First-principles data

Formula, Symmetry, Method, Result
Co7Ge, #25, r²SCAN, conventional cell volume (Z = 1) 88.08 Å³
In3Al3N4As2, #156, LDA, conventional cell volume 195.9 Å³; number of formula units Z 1
LaMn5P3, #63, r²SCAN, unit cell volume (Z = 4) 559.4 Å³
half-Heusler LiInSn, #216, MACE-MPA-0 (machine-learned potential), unit cell volume 310.2 Å³; number of atoms in the cell 12